Computed values

formula	symmetry	system	functional	remark	result
K2UI5	Pnma	-	HSE	-	highest U on-site moment magnitude within atom-centered spheres 2.87 μ_B
glassy GeSbTe (atomic ratio Ge:Sb:Te = 21:13:66)	-	-	r2SCAN+rVV10	a learned potential made the glass	vibrational specific heat (harmonic, T = 500 K) 0.214 J/(g K); vibrational specific heat (harmonic, T = 600 K) 0.215 J/(g K)
HZO	P-1	-	r²SCAN	-	B 185 GPa
MgZnSe2	P3m1	conduction-band electrons	HSE06 with spin–orbit coupling	-	highest power factor normalised by the relaxation time at 300 K 1.7 ×10¹⁰ W/(m K² s); highest power factor normalised by the relaxation time at 600 K 4.5 ×10¹⁰ W/(m K² s); highest power factor normalised by the relaxation time at 900 K 8.1 ×10¹⁰ W/(m K² s)
LiAlTe2	I-42d	(110) surface, 20.2 Å film	HISS	-	calculated smallest direct gap 3.293 eV
amorphous Y0.5Zr0.5O1.5N0.17 on GaN	-	-	r²SCAN	a learned potential made the glass	dielectric film density 5.095 g/cc; insulator ε∞ 4.337
zinc diarsenide(1 0 0) surface	P2_1/c	-	r2SCAN+rVV10	-	surface energy γ 0.6 J m-2
Zr8NiPtAlGa	P4	SL with (m, n) = (2, 2)	r²SCAN	-	formation energy -0.5 eV/atom